First-principles data

C5 Ir3 Sr4 in C2/m, No. 12 by r2SCAN meta-GGA => Ir 5d orbital occupancy per atom 8.0, band center ε_5d − EF of occupied Ir states -2.48 eV, C 2p orbital occupancy per atom 3.4, band center ε_2p − EF of occupied C states -4.54 eV
PdSeBr2 in P-1 by r2SCAN+rVV10 => electron effective mass 0.72 m_e
Ag3 Al4 Sr2 Zn1 in P-4m2, No. 115 by r2SCAN meta-GGA => real part of the relative permittivity at 633 nm -11, imaginary permittivity ε″ at 633 nm 17
Al1 Au1 Te2 in I-42m, No. 121 by r2SCAN+rVV10 => energy above hull (E_hull) 58 meV atom⁻¹, cohesive energy per atom 3.43 eV per atom, theoretical density 6.40 g/cc, formation energy per atom including spin-orbit coupling -0.273 eV per atom